Simulation summary

Crystal & Space group & System & Functional & Result \\
\hline
CuEuOSe & P4/nmm, #129 & - & r2SCAN meta-GGA & μ_Eu 6.14 μ_B; μ_Cu -0.05 μ_B; μ_O -0.10 μ_B; μ_Se -0.04 μ_B \\
Nd2BC & C2/m & - & r2SCAN+rVV10 & incompressibility 52 GPa \\
Ru3Hf2Sb2(01-15) & R3m, #160 & terminated by Hf over Ru and Sb, from the bulk band edges & HSE06 hybrid DFT & surface ionisation energy 3.47 eV \\
ZnErCsSe3 & Cmcm, #63 & T = 600 K & r2SCAN+rVV10 & wavenumber below which vibrational modes carry 50% of the heat current 39 1/cm; wavenumber below which vibrational modes carry 90% of the heat current 103 1/cm \\